Calculated properties

| crystal | space group | system | functional | adsorption energy of whole N2 in RPBE [eV] |
|---|---|---|---|---|
| Cr3NiP4 | Pm, no. 6 | (101) face | RPBE | -0.14 |